Simulation summary

crystal  symmetry  theory  result
Be2Ni7Ti3  R-3m, #166  r²SCAN  magnetic moment per formula unit 1.42 μB
O5Si2Tl2  Fm-3, #202  r²SCAN  magnetic moment 0.00 μB/formula unit